{"formula": "triclinic NdO₃V", "sg": "No. 2", "xc": "r2SCAN+U", "rms displacement along one axis at 0 K (Nd) [Å]": 0.032, "rms displacement along one axis at 0 K (V) [Å]": 0.036, "rms displacement along one axis at 0 K (O) [Å]": 0.055}
{"formula": "orthorhombic Al₂DyNi", "sg": "No. 63", "xc": "r2SCAN", "volume [Å³ per atom]": 17.6}
{"formula": "tetragonal CdLuZnZr", "sg": "No. 139", "xc": "r2SCAN+SOC", "formation energy [eV per atom]": -0.23}
{"formula": "orthorhombic Nb₄Pd", "sg": "No. 69", "xc": "PBEsol", "density of states within about 0.4 eV of the Fermi level [states/eV per atom]": 1.003}
{"formula": "rhombohedral AlBN₂", "sg": "No. 160", "case": "+2% biaxial strain in the (0001) plane", "xc": "r2SCAN", "energy relative to the unstrained cell [meV/atom]": 11.29, "mean in-plane stress, positive in tension [GPa]": 11.06}
{"formula": "tetragonal AcKPb₂Se₄", "sg": "No. 139", "xc": "HSE06", "calculated smallest direct gap [eV]": 1.526}
{"formula": "Rb3La2PaSe6", "sg": "C2/m", "xc": "r2SCAN+rVV10", "sizes of spin moments (with spin-orbit coupling, Pa) [μB]": 1.14}
{"formula": "V5Cr4Co", "sg": "P4/mmm", "xc": "r2SCAN", "permittivity at 633 nm (ε1)": 17, "permittivity at 633 nm (ε2)": 29}
{"formula": "monoclinic Al₂GaSr₈", "sg": "No. 12", "xc": "r2SCAN", "volume [Å³ per atom]": 39.5}
{"formula": "monoclinic Np₂PbRb₂Se₆", "sg": "No. 12", "xc": "r2SCAN+rVV10 shifted to the HSE06 gap", "refractive index at long wavelengths": 2.40, "electronic permittivity": 5.77, "refractive index at 589 nm": 2.65, "birefringence at long wavelengths": 0.288, "birefringence at 589 nm": 0.679, "onset of direct absorption at 1 per μm [eV]": 2.00}
{"formula": "monoclinic ordered Rb₀.₅K₀.₅O₃", "sg": "No. 12", "xc": "SG4", "calculated band gap [eV]": 0.00}
{"formula": "rhombohedral Al₃CrO₆", "sg": "No. 146", "xc": "r2SCAN+U", "energy above hull [meV/atom]": 16, "density [g/cm³]": 4.31}